According to HSE06 hybrid DFT, a (10-10) slab of La3WO6(BO3) [P63] (outermost layer 2 O, subsurface O, from the bulk band edges) has a conduction band minimum below the vacuum level of 3.1 eV.
According to HSE06 hybrid DFT, the (110) surface of K2PdBr4 [P4/mmm] (ending in half a plane of K over Br, from the bulk band edges) has a conduction band minimum below the vacuum level of 3.1 eV.
At the HSE06 hybrid DFT level, a (001) slab of Ba2InIrO6 [C2/m] (outermost layer half a plane of In, subsurface BaO, from the bulk band edges) shows a conduction band minimum below the vacuum level of 3.4 eV.
At the HSE06 hybrid DFT level, a (100) slab of CuInSiTe4 [I-4] (outermost layer half a plane of Te, subsurface half a plane of Te and CuInSi, from the bulk band edges) shows a conduction band minimum below the vacuum level of 4.0 eV.
According to r2SCAN meta-GGA, a (110) slab of černýite (copper cadmium tin sulphide) (outermost layer CdSnS2, subsurface Cu2S2, from the bulk band edges) has a conduction band minimum below the vacuum level of 4.9 eV.
At the r2SCAN meta-GGA level, a (110) slab of Cd3BeS4 [I-42m] (outermost layer CdBeS2, subsurface S, from the bulk band edges) shows a conduction band minimum below the vacuum level of 4.3 eV.
According to r²SCAN+rVV10, a (010) slab of Sr3BiP [Pnma] (outermost layer half a plane of SrBi, subsurface Sr, from the bulk band edges) has a conduction band minimum below the vacuum level of 2.7 eV.
According to HSE03, a sheet of HfZrS2Se2 [C2/m] (3 layers) has a conduction band minimum below the vacuum level of 5.1 eV.